Crystal & Symmetry & Theory & Result \\
\hline
monoclinic Cs₃HSe₂O₈ & C2/m & r2SCAN & valence-band hole effective mass at an angle of 7° to c 6.4 m₀; hole effective mass along [010] 17 m₀; mh* (7° from a*) 33 m₀ \\
rhombohedral ordered Cs₀.₆₂₅Rb₀.₃₇₅F & R3̄m & r2SCAN & hole effective mass in the ab plane 2.4 m₀; hole effective mass along c 2.4 m₀ \\
monoclinic C₁₃H₁₅CuN₃O₅ & Pc & r2SCAN+rVV10 & mh* (22° from a*) 29 m₀ \\
orthorhombic lithium zinc rhenium nitride LiZn₂ReN₄ & Pmn2₁ & r2SCAN & hole effective mass along [010] 0.91 m₀; hole effective mass along c 2.2 m₀; hole eff. mass (a direction) 2.3 m₀ \\
lammerite (cupric arsenate) & - & r2SCAN & valence-band hole effective mass at an angle of 10° to c 3.4 m₀; mh* (10° from a*) 7.3 m₀ \\
monoclinic sodium praseodymium promethium sulfide Na₃PrPm₂S₆ & C2/m & r2SCAN & effective mass of holes along c* 0.88 m₀; hole effective mass along [010] 2.0 m₀; hole eff. mass (a direction) 2.0 m₀ \\
monoclinic barium magnesium molybdenum oxide Ba₃MgMo₂O₉ & C2 & r2SCAN+U & hole effective mass along [010] 2.4 m₀; hole effective mass along c 3.3 m₀; effective mass of holes normal to the (100) plane 7.7 m₀ \\
orthorhombic cerium zinc arsenide CeZn₃As₃ & Ama2 & r2SCAN & hole effective mass along c 16 m₀ \\